Calculated properties

tetragonal ZrAuGa$_{2}$ in P4/mmm, neutral vacancy on the gold sublattice (VAu), 32-atom cell / DFT (PBEsol) / density of states within about 0.4 eV of the Fermi energy: 0.416 states/eV per atom
hexagonal Zr$_{3}$InN$_{2}$ in P6$_{3}$/mmc, at 8 GPa / TM / density of states within about 0.4 eV of the Fermi energy: 0.471 states/eV per atom
trigonal HfNbMo$_{2}$N$_{4}$ in P3m1, neutral niobium-on-hafnium antisite defect (NbHf), 32-atom cell / MS-PBEl / density of states within about 0.4 eV of the Fermi energy: 0.481 states/eV per atom
tetragonal Fe$_{4}$CoAl$_{5}$ in P4/mmm, substitutional gold on the cobalt site (AuCo), 1 in 4 / DFT (PBEsol) / density of states within about 0.4 eV of the Fermi energy: 0.948 states/eV per atom / spin polarization near the Fermi level: -48.21 % / max. atomic spin moment m$_{s}$: 1.104 Bohr magnetons
CrAl12 in Im-3 / AM05 / density of states within about 0.4 eV of the Fermi energy: 0.406 states/eV per atom
trigonal Mg$_{6}$PtIn$_{2}$ in P31m, substitutional zinc on the platinum site (ZnPt), 1 in 6 / r2SCAN meta-GGA / density of states within about 0.4 eV of the Fermi energy: 0.337 states/eV per atom
tetragonal NiAl$_{2}$O$_{4}$ in I4$_{1}$/amd / vdW-DF-cx / density of states within about 0.4 eV of the Fermi energy: 0.436 states/eV per atom / spin polarization near the Fermi level: -99.92 % / max. atomic spin moment m$_{s}$: 1.602 Bohr magnetons
orthorhombic PbO$_{2}$ in Pnma, substitutional ruthenium on the lead site (RuPb), 1 in 8 / r2SCAN meta-GGA / density of states within about 0.4 eV of the Fermi energy: 0.174 states/eV per atom
gersdorffite (NiAsS) in P2$_{1}$3, neutral nickel-on-arsenic antisite defect (NiAs), 24-atom cell / DFT (PBEsol) / density of states within about 0.4 eV of the Fermi energy: 0.590 states/eV per atom / spin polarization near the Fermi level: -3.21 % / total spin moment per cell: 0.459 Bohr magnetons / max. atomic spin moment m$_{s}$: 0.285 Bohr magnetons
A15 Mo$_{3}$Ir / HSE06 hybrid DFT / density of states within about 0.4 eV of the Fermi energy: 0.898 states/eV per atom
Hf2VS2Se3Te in Cm / r2SCAN meta-GGA / density of states within about 0.4 eV of the Fermi energy: 0.313 states/eV per atom / spin polarization near the Fermi level: 52.51 % / max. atomic spin moment m$_{s}$: 1.375 Bohr magnetons
NpSn3 in P4/mmm / BEEF-vdW / density of states within about 0.4 eV of the Fermi energy: 1.543 states/eV per atom / max. atomic spin moment m$_{s}$: 4.026 Bohr magnetons; vs experimental value: NpSn3 (AuCu3 type, Pm-3m): ordered moment = 0.29 μB (for Np, from Mössbauer effect, not neutrons)
MnRh2WO8 in Cmmm, -2.4% biaxial strain in the (100) plane / DFT (PBEsol) / density of states within about 0.4 eV of the Fermi energy: 0.418 states/eV per atom / spin polarization near the Fermi level: 11.53 % / max. atomic spin moment m$_{s}$: 2.190 Bohr magnetons / energy relative to the unstrained structure: 24.28 meV per atom / average in-plane stress (tensile positive): -15.89 GPa
orthorhombic Ta$_{2}$NbAl$_{9}$ in Fmmm / r2SCAN meta-GGA / density of states within about 0.4 eV of the Fermi energy: 0.160 states/eV per atom
Cr6SnGe in P-6m2, 1 + 1 superlattice / optB86b-vdW / density of states within about 0.4 eV of the Fermi energy: 1.261 states/eV per atom
tetragonal W$_{2}$IrCo in P4/mmm, neutral iridium-on-tungsten antisite defect (IrW), 32-atom cell / optB88-vdW / density of states within about 0.4 eV of the Fermi energy: 0.614 states/eV per atom
monoclinic HfPtZn in P2$_{1}$/m / mBEEF / density of states within about 0.4 eV of the Fermi energy: 0.410 states/eV per atom
orthorhombic Y$_{4}$AuAsSe$_{2}$ in Cmmm / DFT (PBEsol) / density of states within about 0.4 eV of the Fermi energy: 0.496 states/eV per atom / E − E(P2/m ordering): -17.55 meV per atom
tetragonal YbRh$_{2}$Si$_{2}$ in I4/mmm / DFT (PBEsol) / density of states within about 0.4 eV of the Fermi energy: 2.374 states/eV per atom
cubic Au$_{3}$Ga in Pm$\bar{3}$m / MS2 / density of states within about 0.4 eV of the Fermi energy: 0.376 states/eV per atom
Ti2Pd2SiGe in P21/m, 2 + 2 superlattice / AM05 (remark: doubtful: the average over energy may be far from the value at the Fermi level itself, and can even change the other way) / density of states within about 0.4 eV of the Fermi energy: 0.466 states/eV per atom
cubic TiRh$_{7}$ in Fm$\bar{3}$m, substitutional magnesium on the titanium site (MgTi), 1 in 4 / r2SCAN+SOC / density of states within about 0.4 eV of the Fermi energy: 0.961 states/eV per atom
monoclinic TiSe$_{3}$ in P2$_{1}$/m / rev-vdW-DF2 / density of states within about 0.4 eV of the Fermi energy: 0.248 states/eV per atom
orthorhombic Fe$_{3}$CoNi$_{8}$ in Cmmm / DFT (PBEsol) / density of states within about 0.4 eV of the Fermi energy: 0.834 states/eV per atom / spin polarization near the Fermi level: -57.62 % / max. atomic spin moment m$_{s}$: 2.794 Bohr magnetons